First-principles data

Compound & Symmetry & Theory & Calculated band gap [eV] \\
\hline
SrBi(CO3)2 & C2/c, monoclinic & r2SCAN & 0.00 \\